DFT results

When cubic RbKZnS in F-43m is calculated with r²SCAN, the E_form is -0.6 eV atom⁻¹.
When orthorhombic Mg3Hf2TiPd6 in Cmmm is calculated with r²SCAN, the E_form is -0.7 eV atom⁻¹.
We ran r2SCAN+U on orthorhombic ThVO3 in Pnma and found that its E_form is -3.3 eV atom⁻¹.
We ran r²SCAN on tetragonal KAgAl2Te4 in I4_1/acd and found that its E_form is -0.6 eV atom⁻¹.
When orthorhombic BaSrCoPdN in Imma is calculated with r²SCAN, the E_form is -0.5 eV atom⁻¹.
When triclinic CaBr4 in P-1 is calculated with rVV10 (remark: doubtful: it includes the strain energy of another functional's geometry), the E_form is -1.5 eV atom⁻¹.
When orthorhombic Cu2ZnSiSe2S2 in Fmm2 is calculated with r²SCAN, the E_form is -0.6 eV atom⁻¹.
We ran optB88-vdW on orthorhombic HfTiNb2Si4 in Pmmm (remark: doubtful: it includes the strain energy of another functional's geometry) and found that its E_form is -0.3 eV atom⁻¹.
When Sn3Pb3Se5Te in P3m1 is calculated with MACE-MPA-0 (machine-learned potential), the E_form is -0.5 eV atom⁻¹.
We ran PET-OMat-S (machine-learned potential) on orthorhombic InAl2P2Sb in Imm2 and found that its E_form is -0.3 eV atom⁻¹.
When triclinic Li3Mn2(P2O7)2 in P1 is calculated with r2SCAN+U, the E_form is -2.5 eV atom⁻¹.
When cubic Ba2AuP in Fm-3m is calculated with vdW-DF2, the E_form is -1.1 eV atom⁻¹.
We ran r2SCAN+rVV10 on orthorhombic Cs2CdCl3F in Immm and found that its E_form is -2.2 eV atom⁻¹.
When MgInTiS4 in Imma is calculated with r²SCAN, the E_form is -1.3 eV atom⁻¹.
When orthorhombic CaMgNH in Pmmn is calculated with r²SCAN, the E_form is -0.9 eV atom⁻¹.
When monoclinic Li2CoFeO4 in C2/c is calculated with r2SCAN+U, the E_form is -1.7 eV atom⁻¹.